BiCrSe3 (space group P21/m) by r2SCAN+rVV10 → electrons per atom (filled shells, Bi 6s) 1.9, band centre from the valence band top (filled shells, Bi 6s) -10.92 eV, electrons per atom (filled shells, Bi 6p) 2.4, electrons per atom (filled shells, Cr 3d) 4.7, band centre from the valence band top (filled shells, Cr 3d) -2.53 eV, electrons per atom (filled shells, Se 4p) 4.5
melt-quenched amorphous Nb₂O₅-La₂O₃-TiO₂-SiO₂ (molar ratio 50:13.9:19.7:16.4) by r2SCAN+rVV10 (remark: a learned potential made the glass) → harmonic heat capacity (500 K) 0.567 J/(g K), harmonic heat capacity (600 K) 0.589 J/(g K)
monoclinic intermetallic La₄Cu₂In₅ (space group P2/m, monoclinic) by r²SCAN → energy of formation -0.45 eV/atom
cubic intermetallic Pd₇Bi (space group Fm-3m, cubic) by r²SCAN → volume 16.0 Å³/atom
monoclinic barium metaniobate (space group C2/m, monoclinic) by GGA-PBEsol (remark: without LO-TO splitting) → top optical phonon 835 cm-1
Na3YBr6 (space group P21/c) by r2SCAN+rVV10 → electrons per atom (filled shells, Y 4d) 1.7, electrons per atom (filled shells, Br 4p) 5.6, band centre from the valence band top (filled shells, Br 4p) -1.16 eV
cubic ScPd₃(100)/orthorhombic NiGe(001) junction by r2SCAN+rVV10 → work of separation 3.04 J/m², shortest distance across 2.32 Å, contact potential 0.23 eV
trigonal Ca₉Sn₃N₂ (calcium tin nitride) (space group P-3m1, trigonal) by r²SCAN → plasma frequency 2.11 eV, rms Fermi velocity 3.09 ×10⁵ m/s, resistivity times mean free path 38.9 ×10⁻¹⁶ Ω m², lowest plasma frequency 1.92 eV, highest plasma frequency 2.20 eV, resistivity times mean free path along best axis 35.4 ×10⁻¹⁶ Ω m²
orthorhombic intermetallic CaAg₇Zn₅ (space group Imm2, orthorhombic) by r²SCAN → electrons per atom (filled shells, Ag 4d) 9.9, band centre from the Fermi level (filled shells, Ag 4d) -5.10 eV, electrons per atom (filled shells, Zn 3d) 10, band centre from the Fermi level (filled shells, Zn 3d) -7.72 eV
cubic LuSc₃O₆ (lutetium scandium oxide) (space group Ia-3, cubic) by r²SCAN → theoretical least direct gap 4.16 eV
monoclinic Pd₃Ag₂Se₂ (palladium silver selenide) (space group C2/m, monoclinic) by r²SCAN → volume 17.7 Å³/atom
triclinic C₈H₂₀AlNO (space group P-1, triclinic) by r2SCAN+rVV10 → field gradient Vzz (N) -15.2 ×10²¹ V/m², field gradient's asymmetry (N) 0.86, quadrupole coupling size (N) 7.52 MHz, highest NQR line (N) 7.26 MHz, field gradient Vzz (Al) 6.42 ×10²¹ V/m², field gradient's asymmetry (Al) 0.90
orthorhombic intermetallic LaZn₂GaAl (space group Imm2, orthorhombic), (001) surface plane, La termination above Ga by r²SCAN → work function 2.33 eV
tetragonal CsNaTe (cesium sodium telluride) (space group P4/nmm, tetragonal), Hᵢ defect by r2SCAN+rVV10 with HSE06 band edges → zero phonon line (electron capture at charge 0) 1.82 eV, relaxation energy (electron capture at charge 0) 2.00 eV
A-type lanthanum(III) oxide, N_O–Hᵢ by HSE (remark: the host may rearrange around N_O–H_i(+2); the host may rearrange around N_O(+1)) → binding energy (positive if they attract) (N_O(+1) + H_i(+1) → N_O–H_i(+2)) 0.52 eV
4H-carborundum (space group P6₃mc, hexagonal), Al_Si–V_Si by HSE (remark: Al_Si–v_Si can rearrange into a lower defect) → transition level above valence band (-2/-3) 2.70 eV, transition level below conduction band (-2/-3) 0.44 eV
orthorhombic SnPb₄Se₂Te₃ (space group Imm2, orthorhombic), (010) surface plane, film 12.6 angstroms in thickness by HSE12s → surface electron affinity 3.29 eV
Te3Se (space group P4/mmm) by r2SCAN+rVV10 → permittivity at 633 nm (ε1) -34, permittivity at 633 nm (ε2) 3.1
monoclinic Pt₃IrS₈ (platinum iridium sulfide) (space group P2/m, monoclinic), temperature: 300 by Boltzmann equation in the hybrid HSE06 → mean lattice thermal conductivity at 300 K by the Boltzmann equation in HSE06 41.82 W/(m K), lattice thermal conductivity in its worst direction at 300 K by the Boltzmann equation in HSE06 4.17 W/(m K), ratio of the best direction's lattice thermal conductivity to the worst's at 300 K by the Boltzmann equation in HSE06 21.47, mean width of the phonons, as a share of their frequency, at 300 K by the Boltzmann equation in HSE06 0.28 %, share of the lattice thermal conductivity that is tunnelling between modes at 300 K by the Boltzmann equation in HSE06 0.43 %
zinc-blende GaAs (space group F-43m), Cu on Ga's site next to O on As's site by HSE → transition level above valence band (0/-1) 0.19 eV, transition level below conduction band (0/-1) 1.15 eV
triclinic C₁₆H₁₁BrCl₂O₂ (space group P-1, triclinic) by r2SCAN+rVV10 → electron mass (at 26° from the normal to the bc plane) 3.1 m_e, electron mass (at 5° from [101]) 5.2 m_e, electron mass (at 2° from the normal to the ac plane) 38 m_e
monoclinic K₂SrUTe₄ (potassium strontium uranium telluride) (space group P2/m, monoclinic) by r2SCAN+rVV10 → magnetisation 0.078 T
Mg2FeTi3N6 (space group Imma) by r²SCAN → volume 9.6 Å³/atom
rhombohedral Zr₂InC (zirconium indium carbide) (space group R-3m, rhombohedral), neutral V_In defect, 52-atom cell, chemical potentials of the pure elements by PET-OMat-S (machine-learned potential) → defect formation energy 1.93 eV
hexagonal Zr(10-10)/trigonal BaMg₂As₂(10-11) junction, lattice match 3 by r2SCAN+rVV10 (remark: this method failed a lab check: work of separation) → work of separation 1.41 J/m²
PdCuAu4 (space group C2/m) by r²SCAN → quadrupole coupling size (Cu) 3.55 MHz, highest NQR line (Cu) 2.00 MHz
tetragonal intermetallic Zr₂NbSn (space group P4/mmm, tetragonal) by r²SCAN → nearest neighbours (Zr–Nb) 3.02 Å, nearest neighbours (Zr–Sn) 3.02 Å
orthorhombic B₂AsP (space group Cmmm, orthorhombic) by HSE → theoretical band gap 1.17 eV
monoclinic ScZr₅N₆ (scandium zirconium nitride) (space group C2/m, monoclinic), (131) surface plane, ScZr₅N₆ termination above ScZr₅N₆ by r²SCAN → work function 2.02 eV
tetragonal intermetallic WPd₃Cu₂ (space group P4/mmm, tetragonal) by r²SCAN → energy of formation -0.06 eV/atom
NiCr3(PO4)4 (space group Pm) by r2SCAN+U and HSE06 → elastic constant (C46) 1.0 GPa
orthorhombic CeOs₂B₂ (cerium osmium boride) (space group Fddd, orthorhombic), (111) surface plane, Ce termination above B by r²SCAN → tensile surface stress averaged over directions 1.8 N/m